We ran r2SCAN meta-GGA on Zr2ZnGa5 (space group I-4m2, No. 119) and found that its magnetic moment is 0.00 μB per formula unit.

We ran r2SCAN meta-GGA on FeCo4Ni7 (space group P-1) and found that its total magnetic moment is 15.31 μB per formula unit.

We ran r2SCAN meta-GGA on RhCuB (space group Fdd2, No. 43) and found that its magnetic moment is 0.00 μB/formula unit.

We ran r2SCAN meta-GGA on AlRuO4 (space group P2_1/c, No. 14) and found that its net moment is 0.00 μB/formula unit.

When Al8C3N4 (space group R-3m, No. 166) is calculated with r2SCAN meta-GGA, the total spin moment per formula unit is 0.00 μB.

When FeVO3F (space group Cc, No. 9) is calculated with r2SCAN+U, the total spin moment is 0.00 μB per formula unit.

We ran r2SCAN meta-GGA on Y2ScN3 (space group Pnma) and found that its magnetic moment is 0.00 μB per formula unit.

When Rb2VF4 (space group I4/mmm, No. 139) is calculated with DFT (PBEsol), the total magnetic moment per formula unit is 0.00 μB.

When Be12SiB6 (space group P1) is calculated with r2SCAN meta-GGA, the net magnetic moment is 0.00 μB per formula unit.

When SrIr3Ge2 (space group P6/mmm, No. 191) is calculated with r2SCAN meta-GGA, the net magnetic moment is 0.00 μB/formula unit.

We ran PBE+U on Rb2KVF7 (space group P4/mbm, No. 127) (remark: another spin order may be lower) and found that its net magnetic moment per formula unit is 1.00 μB.

When Tb2Ni2Sn (space group P4/mbm, No. 127) is calculated with HSE06 hybrid DFT (remark: other calculations of this phase find no net moment), the total magnetic moment per formula unit is 12.37 μB.

When MnBi2P2I2 (space group R-3m, No. 166) is calculated with rev-vdW-DF2 (remark: another spin order may be lower), the magnetic moment is 4.94 μB/formula unit.

We ran r2SCAN meta-GGA on La4Ti26N39 (space group P1, No. 1) and found that its total spin moment is 0.00 μB/formula unit.

When ScCoC (space group P4_2/mmc, No. 131) is calculated with r2SCAN meta-GGA, the net moment is 0.00 μB/formula unit.

When MgCrMoO4 (space group Imma, No. 74) is calculated with r2SCAN+U, the magnetic moment is 0.00 μB per formula unit.